DFT results

| formula | symmetry | functional | result |
|---|---|---|---|
| Y2Pt6CuB | R-3m, No. 166 | r2SCAN | energy above hull (E_hull) 72 meV/atom; E_coh per atom 6.11 eV/atom; DOS(EF) 0.39 per eV per atom; unrenormalized Sommerfeld coefficient γ0 9.1 mJ/(mol K²); crystal density 13.58 g/cm^3; spin-orbit-corrected formation energy per atom -0.843 eV/atom |
| Ni3AuSi6 | R-3m | r2SCAN | energy above hull (E_hull) 0.0 meV/atom; E_coh per atom 4.88 eV/atom; DOS(EF) 0.15 per eV per atom; unrenormalized Sommerfeld coefficient γ0 3.5 mJ/(mol K²); crystal density 6.59 g/cm^3; spin-orbit-corrected formation energy per atom -0.341 eV/atom |
| AuTaS2 | P-6m2, No. 187 | r2SCAN | energy above hull (E_hull) 2 meV/atom; E_coh per atom 5.22 eV/atom; DOS(EF) 0.09 per eV per atom; unrenormalized Sommerfeld coefficient γ0 0.88 mJ/(mol K²); crystal density 9.88 g/cm^3; spin-orbit-corrected formation energy per atom -0.884 eV/atom |
| La2MnC4 | Ibam, No. 72 | r2SCAN | energy above hull (E_hull) 66 meV/atom; E_coh per atom 6.19 eV/atom; DOS(EF) 0.39 per eV per atom; unrenormalized Sommerfeld coefficient γ0 6.44 mJ/(mol K²); crystal density 5.73 g/cm^3 |
| TiVPd4 | Pmmm, No. 47 | r2SCAN | energy above hull (E_hull) 58 meV/atom; E_coh per atom 4.76 eV/atom; DOS(EF) 0.83 per eV per atom; unrenormalized Sommerfeld coefficient γ0 11.76 mJ/(mol K²); crystal density 9.82 g/cm^3 |
| FeNiRh2Pt | P21/m, No. 11 | r2SCAN | energy above hull (E_hull) 66 meV/atom; E_coh per atom 5.30 eV/atom; DOS(EF) 0.70 per eV per atom; unrenormalized Sommerfeld coefficient γ0 8.25 mJ/(mol K²); crystal density 12.86 g/cm^3; spin-orbit-corrected formation energy per atom -0.115 eV/atom |
| Sr2Mg4InSn3 | P-4m2, No. 115 | r2SCAN | energy above hull (E_hull) 23 meV/atom; E_coh per atom 2.74 eV/atom; DOS(EF) 0.22 per eV per atom; unrenormalized Sommerfeld coefficient γ0 5.1 mJ/(mol K²); crystal density 4.44 g/cm^3; spin-orbit-corrected formation energy per atom -0.482 eV/atom |
| Ta2CoRh5 | Pbam | r2SCAN | energy above hull (E_hull) 4 meV/atom; E_coh per atom 6.54 eV/atom; DOS(EF) 0.49 per eV per atom; unrenormalized Sommerfeld coefficient γ0 9.20 mJ/(mol K²); crystal density 13.72 g/cm^3; spin-orbit-corrected formation energy per atom -0.559 eV/atom |
| Fe2Co2Al7 | C2/m, No. 12 | r2SCAN | energy above hull (E_hull) 53 meV/atom; E_coh per atom 4.29 eV/atom; DOS(EF) 0.20 per eV per atom; unrenormalized Sommerfeld coefficient γ0 5.3 mJ/(mol K²); crystal density 4.77 g/cm^3 |
| Ca3Mg2In4 | C2/m, No. 12 | r2SCAN | energy above hull (E_hull) 21 meV/atom; E_coh per atom 2.60 eV/atom; DOS(EF) 0.32 per eV per atom; unrenormalized Sommerfeld coefficient γ0 6.75 mJ/(mol K²); crystal density 4.31 g/cm^3 |
| SrEuAg2As2 | P-3m1 | r2SCAN | energy above hull (E_hull) 3 meV/atom; E_coh per atom 3.49 eV/atom; DOS(EF) 0.06 per eV per atom; unrenormalized Sommerfeld coefficient γ0 0.78 mJ/(mol K²); crystal density 6.88 g/cm^3 |
| SrPdAl11 | C2/m, No. 12 | r2SCAN | energy above hull (E_hull) 53 meV/atom; E_coh per atom 3.70 eV/atom; DOS(EF) 0.34 per eV per atom; unrenormalized Sommerfeld coefficient γ0 10.5 mJ/(mol K²); crystal density 3.55 g/cm^3 |
| Sr5In | C2/m | r2SCAN | energy above hull (E_hull) 44 meV/atom; E_coh per atom 2.08 eV/atom; DOS(EF) 0.71 per eV per atom; unrenormalized Sommerfeld coefficient γ0 10.02 mJ/(mol K²); crystal density 3.15 g/cm^3 |
| Zr3RhPt2ZnIn2 | Amm2, No. 38 | r2SCAN | energy above hull (E_hull) 13 meV/atom; E_coh per atom 5.31 eV/atom; DOS(EF) 0.60 per eV per atom; unrenormalized Sommerfeld coefficient γ0 12.78 mJ/(mol K²); crystal density 10.54 g/cm^3; spin-orbit-corrected formation energy per atom -0.852 eV/atom |
| La4Sn5Ge2 | P2/m | r2SCAN | energy above hull (E_hull) 10 meV/atom; E_coh per atom 4.40 eV/atom; DOS(EF) 0.39 per eV per atom; unrenormalized Sommerfeld coefficient γ0 10.2 mJ/(mol K²); crystal density 6.84 g/cm^3; spin-orbit-corrected formation energy per atom -0.789 eV/atom |
| AgCu2PdCl6 | R-3, No. 148 | r2SCAN+rVV10 | energy above hull (E_hull) 47 meV/atom; E_coh per atom 3.05 eV/atom; DOS(EF) 0.36 per eV per atom; unrenormalized Sommerfeld coefficient γ0 8.4 mJ/(mol K²); crystal density 4.42 g/cm^3 |
| Y6AuTe3Se2 | C2/m, No. 12 | r2SCAN+rVV10 | energy above hull (E_hull) 0.0 meV/atom; E_coh per atom 5.23 eV/atom; DOS(EF) 0.30 per eV per atom; unrenormalized Sommerfeld coefficient γ0 8.6 mJ/(mol K²); crystal density 6.53 g/cm^3; spin-orbit-corrected formation energy per atom -1.667 eV/atom |
| Ti4InC2As | P-6m2 | r2SCAN | energy above hull (E_hull) 35 meV/atom; E_coh per atom 5.80 eV/atom; DOS(EF) 0.47 per eV per atom; unrenormalized Sommerfeld coefficient γ0 8.80 mJ/(mol K²); crystal density 5.94 g/cm^3 |
| LaY5P6 | C2/m, No. 12 | r2SCAN | energy above hull (E_hull) 16 meV/atom; E_coh per atom 5.59 eV/atom; DOS(EF) 0.07 per eV per atom; unrenormalized Sommerfeld coefficient γ0 1.9 mJ/(mol K²); crystal density 4.48 g/cm^3 |
| Zr3IrPt2Al3 | P-62m, No. 189 | r2SCAN | energy above hull (E_hull) 0.0 meV/atom; E_coh per atom 6.26 eV/atom; DOS(EF) 0.59 per eV per atom; unrenormalized Sommerfeld coefficient γ0 12.42 mJ/(mol K²); crystal density 9.80 g/cm^3; spin-orbit-corrected formation energy per atom -1.114 eV/atom |
| La2MnCo3As4 | P-4m2, No. 115 | r2SCAN | energy above hull (E_hull) 100 meV/atom; E_coh per atom 4.45 eV/atom; DOS(EF) 0.37 per eV per atom; unrenormalized Sommerfeld coefficient γ0 8.7 mJ/(mol K²); crystal density 7.63 g/cm^3 |
| NbPd12Ga3 | P4/mmm, No. 123 | r2SCAN | energy above hull (E_hull) 28 meV/atom; E_coh per atom 4.49 eV/atom; DOS(EF) 0.54 per eV per atom; unrenormalized Sommerfeld coefficient γ0 20.5 mJ/(mol K²); crystal density 11.05 g/cm^3 |
| Nb3W2B6 | Cmmm | r2SCAN | energy above hull (E_hull) 4 meV/atom; E_coh per atom 7.25 eV/atom; DOS(EF) 0.34 per eV per atom; unrenormalized Sommerfeld coefficient γ0 8.9 mJ/(mol K²); crystal density 10.34 g/cm^3; spin-orbit-corrected formation energy per atom -0.659 eV/atom |
| Mo2SbS2 | P21/m | r2SCAN | energy above hull (E_hull) 0.0 meV/atom; E_coh per atom 4.55 eV/atom; DOS(EF) 0.36 per eV per atom; unrenormalized Sommerfeld coefficient γ0 4.25 mJ/(mol K²); crystal density 6.53 g/cm^3; spin-orbit-corrected formation energy per atom -0.606 eV/atom |